With TASK, we obtain for InSe in C2/m (-0.5% biaxial strain in the (100) plane) (remark: doubtful: the k-points may have missed a band edge, or a crossing of bands) a computed smallest direct gap of 2.317 eV. As measured, unstrained InSe (hexagonal layered) has a smallest direct gap of 1.4 eV.
Calculations on Cu₂InGaS₄ (copper indium gallium sulfide) in #121 (at 1.5 GPa) with TASK yield a computed smallest direct gap of 1.195 eV.
With MS0, we obtain for CdGaAlSe₃Te in #1 a computed smallest direct gap of 2.132 eV.
Calculations on BaC₂ (barium carbide) in #12 (on the lattice of CaC2) with DD-PBE0 yield a computed smallest direct gap of 2.521 eV.
Calculations on NaCaLaF₆ (sodium calcium lanthanum fluoride) in #143 (-3% biaxial strain in the (0001) plane) with DD-RSH-CAM yield a computed smallest direct gap of 13.75 eV.
With GGA-PBEsol, we obtain for CaMg₅Sb₄ (calcium magnesium antimonide) in #164 (on the lattice of CaMg5As4) (remark: doubtful: the gap is so narrow that the bands may be crossed or inverted) a computed smallest direct gap of 1.467 eV.
Calculations on GeAs4S7 in P-3m1 (on the lattice of GeSb4S7) with GLLB-SC yield a computed smallest direct gap of 0.977 eV.
Calculations on Zn₃CdSSe₂Te in #1 (+1.6% uniaxial strain along [001]) with r²SCAN yield a computed smallest direct gap of 1.459 eV.
Calculations on CsBe₄Sb₃ (cesium beryllium antimonide) in #123 with HSE (remark: doubtful) yield a computed smallest direct gap of 0.224 eV.
With HSE06+D3(BJ), we obtain for Ti₂HfS₄Se₂ in #8 (at 2 GPa) a computed smallest direct gap of 0.837 eV.
Calculations on Ba2Ag2S2Se in C2/m (-1.5% biaxial strain in the (001) plane) with DSH yield a computed smallest direct gap of 2.518 eV.
Calculations on In2Cu2Hf2Se5S in Pm (+3% uniaxial strain along [100]) with HSE yield a computed smallest direct gap of 0.977 eV.
With HSE06+D3, we obtain for C6Cl2N4S2 in P21/c (at 2 GPa) a computed smallest direct gap of 1.875 eV and a hole mass (harmonic mean over directions) of 3.006 m_e.
With HISS, we obtain for ZrHf₂S₂Se₄ in #164 a computed smallest direct gap of 2.249 eV.
With HSE, we obtain for InAlS₂ (indium aluminum sulfide) in #15 (on the lattice of InAlSe2) a computed smallest direct gap of 1.417 eV.
With DD-PBE0, we obtain for K₂MgSnS₄ (potassium magnesium tin sulfide) in #121 (on the lattice of K2MgGeS4) a computed smallest direct gap of 4.439 eV.
Calculations on LiTaF₆ (lithium tantalum fluoride) in #225 with HSE yield a computed smallest direct gap of 8.550 eV.
With LDA, we obtain for Pb₂CdSnTe₄ (lead cadmium tin telluride) in #160 a computed smallest direct gap of 0.656 eV.
With HISS, we obtain for tetragonal scheelite BiVO₄ (+3% biaxial strain in the (110) plane, other dimensions held) a computed smallest direct gap of 4.014 eV.
Calculations on BiOF in P3m1 with r²SCAN+D3(BJ) yield a computed smallest direct gap of 2.875 eV. As measured, BiOF (P4/nmm) has a band gap of 3.64 eV.
Calculations on a (112̄0)-oriented surface of Cs₂PtF₆ (cesium platinum fluoride) in #164 (9.3 Å film) with HSEsol yield a computed smallest direct gap of 4.367 eV.
Calculations on RbK₂LaBr₆ (rubidium potassium lanthanum bromide) in #146 (-0.5% biaxial strain in the (0001) plane) with r²SCAN+D3(BJ) yield a computed smallest direct gap of 4.576 eV.
Calculations on MoH₃F₃ in #160 (at 8 GPa) with DD-RSH-CAM yield a computed smallest direct gap of 6.216 eV.
Calculations on NaLuBi₂O₆ (sodium lutetium bismuth oxide) in #146 with HSE yield a computed smallest direct gap of 1.969 eV and a hole mass (harmonic mean over directions) of 1.201 m_e.
With HSE, we obtain for In₂Ga₂Al₃As₇ (indium gallium aluminum arsenide) in #160 a computed smallest direct gap of 1.009 eV and a median energy of the optical transitions of 4.735 eV.
With r²SCAN, we obtain for Na3Ca3P2Sb in P-62m (on the lattice of Na3Sr3P2Sb) a computed smallest direct gap of 1.023 eV.
Calculations on GaIn₃N₄ (gallium indium nitride) in #166 with r²SCAN yield a computed smallest direct gap of 0.804 eV.
Calculations on WSTe in #186 with HSE06@PBE yield a computed smallest direct gap of 1.995 eV.
Calculations on AsH in #40 with HSE06+D3(BJ) yield a computed smallest direct gap of 0.846 eV.
With HSE06+D3(BJ), we obtain for C4H12Br6O4Ta2 in P-1 (at 0.5 GPa) a computed smallest direct gap of 3.665 eV.
With M06-HF, we obtain for Hf₃Sn₂S₃Se₇ in #156 a computed smallest direct gap of 6.202 eV.
Calculations on W₂MoS₄Se₂ in #187 with HSE yield a computed smallest direct gap of 1.686 eV.